Calculations on As2 Cu1 La2 O2 Zn1 (No. 115) with DFT (r2SCAN) yield an absorption cross section per particle volume (C_abs/V) for a small sphere immersed in water, 400 to 700 nm of 2.4 μm²/μm³ and an absorption cross section per particle volume (C_abs/V) for a small sphere immersed in water, 700 to 1350 nm of 12 μm²/μm³.

With r2SCAN shifted to the HSE06 gap, we obtain for Ca2 O6 Pu1 Rb3 (No. 12) a static refractive index n(0) of 1.83, an optical dielectric constant of 3.34, a refractive index at a wavelength of 589 nm of 1.86, a birefringence Δn at long wavelengths of 0.052, a birefringence Δn at 589 nm of 0.057 and a V-number of 36.

With hybrid DFT (HSE06), we obtain for KInP2S7 (C2) a calculated energy band gap of 3.20 eV.

Calculations on Sr2Rh5InB2 (P4/mbm) with DFT (r2SCAN) yield a D(EF) of 0.36 per eV per atom.

With DFT (r2SCAN), we obtain for Fe1 Hf3 Ru2 (No. 123) a hafnium 5d occupation number per atom of 2.9, a Hf 5d-band center vs. EF (occupied states) of -2.73 eV, an iron 3d occupation number per atom of 6.9, a Fe 3d-band center vs. EF (occupied states) of -1.62 eV, a ruthenium 4d occupation number per atom of 7.4 and a Ru 4d-band center vs. EF (occupied states) of -2.77 eV.

Calculations on S1 Sc3 Se2 (No. 71) with DFT (r2SCAN) yield a mean Bader basin volume V_Bader of Sc of 11.3 Å3, a mean Bader basin volume V_Bader of Se of 28.9 Å3 and a mean Bader basin volume V_Bader of S of 25.4 Å3.

Calculations on a (110) film of MnFe2Ge (about 8 Å thick, with Ru for the outermost Fe) with DFT (r2SCAN) (remark: doubtful) yield a work function Φ of 4.68 eV.

Calculations on substitutional lanthanum on the barium site (La_Ba) in ordered BaSe0.25S0.75 (No. 65) (Wyckoff position 4g (0.24, 0, 0)) with hybrid DFT (HSE06) (remark: further charges may be stable) yield a (+/0) donor level above the valence band of 2.96 eV and a (+/0) donor level below the conduction band of 0.04 eV.